crystal; method; remark; result
cubic BaMoO3(110)/tetragonal CdSnP2(110); r²SCAN+rVV10 with HSE06 band edges; this method failed a lab check: a barrier's change between two metals on one substrate; "electron barrier -0.13 eV; hole barrier 1.33 eV"
Mo on Ge(001); r²SCAN with HSE06 band edges; -; "electron barrier 0.56 eV; hole barrier 0.09 eV"
Sn(100) on La2O3(0001) (A-type sesquioxide structure); r²SCAN+rVV10 with HSE06 band edges; -; electron barrier 1.95 eV
L12 NbIr3(100)/cubic CuI(100); r²SCAN+rVV10 with HSE06 band edges; this method failed a lab check: a barrier's change between two metals on one substrate; "electron barrier 2.00 eV; hole barrier 0.555 eV"
AlGaN2(000-1)–TaRu interface; r²SCAN with HSE06 band edges; this method failed its lab check; "electron barrier 1.49 eV; hole barrier 2.70 eV"
hexagonal Nb2AlC(0001)/triclinic In4Sn3O12(001); r²SCAN+rVV10 with HSE06 band edges; this method failed a lab check: a barrier's change between two metals on one substrate; "electron barrier -0.682 eV; hole barrier 3.46 eV"
cubic FeCo(110)/orthorhombic BaTiO3(010); r²SCAN+rVV10 with HSE06 band edges; this method failed a lab check: a barrier's change between two metals on one substrate; "electron barrier 0.13 eV; hole barrier 3.39 eV"
rhombohedral Bi4Se3(0001)/trigonal CaMg2N2(0001); r²SCAN+rVV10 with HSE06 band edges; this method failed a lab check: a barrier's change between two metals on one substrate; "electron barrier 2.83 eV; hole barrier 0.47 eV"
Pmmn Cu3Ge(001) on Fd-3m Ge(100); r²SCAN+rVV10 with HSE06 band edges; this method failed a lab check: a barrier's change between two metals on one substrate; "electron barrier 0.66 eV; hole barrier 0.01 eV"
Co(0001)/PbWO4(101); r²SCAN+rVV10 with HSE06 band edges; -; electron barrier 1.92 eV
TiSi2 on AlGaSb2(110); r²SCAN with HSE06 band edges; "this method failed a lab check: a barrier's change between two contacts on one III–V crystal; this method failed a lab check: a barrier's change between two nitrides or other such compounds on Si or Ge"; "electron barrier 0.435 eV; hole barrier 0.413 eV"
P-6m2 MoP(10-11) on R-3c IrF3(0001); r²SCAN+rVV10 with HSE06 band edges; this method failed a lab check: a barrier's change between two metals on one substrate; "electron barrier 2.01 eV; hole barrier 1.22 eV"
Cd(0001) on GaN(10−10) (wurtzite structure); r²SCAN+rVV10 with HSE06 band edges; -; electron barrier 1.22 eV
GaP(100)–NiGe interface; r²SCAN with HSE06 band edges; "this method failed a lab check: a barrier's change between two contacts on one III–V crystal; this method failed a lab check: a barrier's change between two nitrides or other such compounds on Si or Ge"; "electron barrier 1.30 eV; hole barrier 0.93 eV"
Pm-3m FeCo(110) on I4/mmm Ba3In2O6(001); r²SCAN+rVV10 with HSE06 band edges; this method failed a lab check: a barrier's change between two metals on one substrate; "electron barrier 0.255 eV; hole barrier 1.86 eV"
AlGaAs2(110)–TiAl2 interface; r²SCAN with HSE06 band edges; this method failed its lab check; "electron barrier 0.66 eV; hole barrier 1.08 eV"
amorphous Y0.7Sr0.3O1.35 on 4H-SiC; r²SCAN with hybrid band edges; "a learned potential made the glass; this method failed a lab check: barrier for electrons"; electron barrier -0.023 eV
monolayer ZrNCl on Pt(110); r²SCAN+rVV10 with HSE06 band edges; this method failed a lab check: a barrier's change between two contacts, against spectra; "electron barrier 0.20 eV; hole barrier 2.681 eV"
ErPt2 on 4H-SiC(0001); r²SCAN with HSE06 band edges; "this method failed its lab check; 4f levels left out"; "electron barrier 1.60 eV; hole barrier 1.53 eV"
Ir2P on GaN(0001); r²SCAN with HSE06 band edges; this method failed its lab check; "electron barrier 1.04 eV; hole barrier 2.11 eV"
YNi3 on GaAs(001); r²SCAN with HSE06 band edges; this method failed its lab check; "electron barrier 0.02 eV; hole barrier 1.21 eV"
P63/mmc MnBi(10-10) on Fm-3m LiCl(100); r²SCAN+rVV10 with HSE06 band edges; this method failed a lab check: a barrier's change between two metals on one substrate; "electron barrier 4.31 eV; hole barrier 3.59 eV"
amorphous Ta0.8Si0.2O2.4/4H-SiC interface; r²SCAN with hybrid band edges; "a learned potential made the glass; this method failed a lab check: barrier for electrons"; electron barrier 0.636 eV
amorphous Al0.8Hf0.2O1.6 on monolayer WSe2; r²SCAN with hybrid band edges; "a learned potential made the glass; this method failed its lab check"; "electron barrier 1.613 eV; hole barrier 3.702 eV"